First-principles data

[r2SCAN meta-GGA] W2Mn21B6 [I4mm]: volumetric mass density = 8.30 g/cm³, ΔE vs. competing phases = 58 meV atom⁻¹, cohesive energy per atom = 4.31 eV atom⁻¹, electronic density of states at the Fermi level N(EF) = 0.43 per eV per atom
[r2SCAN+rVV10] amorphous Zn62Hf28Al10 oxide (remark: a learned potential made the glass): gravimetric density = 6.685 g/cm³, Young modulus = 116.112 GPa, average cation coordination = 4.788, mean bond length ⟨d⟩ = 2.011 Å, formation energy = -2.490 eV atom⁻¹
[r2SCAN+rVV10] Li(O2)4 [P2/m]: volumetric mass density = 2.14 g/cm³
[r2SCAN+U] Cu5ZnPt2O8 [Cmmm]: volumetric mass density = 8.16 g/cm³, ΔE vs. competing phases = 19 meV atom⁻¹
[r2SCAN+rVV10] ordered Mg0.5Hg0.5Sb2 [F222]: volumetric mass density = 6.30 g/cm³, ΔE vs. competing phases = 72 meV atom⁻¹, cohesive energy per atom = 2.35 eV atom⁻¹
[r2SCAN+rVV10] Mg7MoInSn7Sb16 [P1]: volumetric mass density = 4.80 g/cm³, ΔE vs. competing phases = 102 meV atom⁻¹, cohesive energy per atom = 2.92 eV atom⁻¹, electronic density of states at the Fermi level N(EF) = 0.08 per eV per atom
[r2SCAN meta-GGA] Ga7Pb2 [P-31m]: volumetric mass density = 7.69 g/cm³, ΔE vs. competing phases = 212 meV atom⁻¹, cohesive energy per atom = 2.62 eV atom⁻¹, electronic density of states at the Fermi level N(EF) = 0.43 per eV per atom
[r2SCAN+rVV10] a-Hf0.63Ta0.37O2.19 (remark: a learned potential made the glass): gravimetric density = 8.937 g/cm³, Young modulus = 136.321 GPa, average cation coordination = 6.286, mean bond length ⟨d⟩ = 2.065 Å, formation energy = -3.452 eV atom⁻¹